Computed values

NiS$_{2}$C$_{2}$N$_{2}$ in No. 12 by r2SCAN+rVV10 (remark: the magnetic order is undecided) → total magnetic moment per atom 0.29 μB/atom
rock salt HfC by r2SCAN meta-GGA → bulk modulus K 246 GPa [measured: bulk modulus 241 GPa (298 K)]